Computed values

Crystal; Space group; Theory; Remark; Result
cubic CuRh; Pm-3m; PBE; -; volume of the conventional unit cell (Z = 1) 26.41 Å³
orthorhombic InNi2La2; Cmmm; r2SCAN; -; volume of the unit cell (Z = 2) 231.2 Å³
CrTaO4; Cmmm; HSE06; -; volume of the conventional unit cell (Z = 2) 129.6 Å³
wurtzite aluminum arsenide; -; CHGNet 0.3.0 (machine-learned potential); -; "unit cell volume (4 atoms) 94.20 Å³; volume per atom 23.55 Å³"
hexagonal La5Sb3; P63/mcm; PET-MAD-S 1.6 (machine-learned potential); -; "unit-cell volume 531.1 Å³; number of atoms in the cell 16; volume per atom 33.19 Å³"
Bi3FeO; Pm-3m; TPSS; not the ground state; "cell volume 114.8 Å³; number of formula units Z 1; volume per atom 22.97 Å³"
K4HgAs2; R-3m; PET-MAD-S 1.6+D3(BJ) (machine-learned potential); -; "volume of the conventional unit cell (hexagonal axes) 777.1 Å³; number of formula units Z 3"
Be2ZnH6; C222; PET-MAD-S 1.6 (machine-learned potential); -; "unit cell volume 184.9 Å³; number of formula units Z 2; volume per atom 10.27 Å³"
trigonal CaBa2Sb2; P-3m1; vdW-DF-cx; -; conventional cell volume (5 atoms) 200.5 Å³
Pt2BeSi; Fm-3m; SevenNet-0 (machine-learned potential); -; cell volume V (Z = 4) 207.5 Å³
tetragonal AlCuPt2; P4/mmm; PBE; -; volume of the conventional unit cell (Z = 1) 56.46 Å³
RbAuC2; P4/mmm; SOGGA11; doubtful: it relaxed to a cell whose proportions differ from the given one's by over 8%; "unit cell volume 132.3 Å³; number of formula units Z 1"